Simulation summary

compound & space group & theory & volume of the unit cell [Å³] & number of atoms in the cell \\
\hline
elpasolite Rb2NaAlF6 & Fm-3m & r²SCAN & 566.0 & 40 \\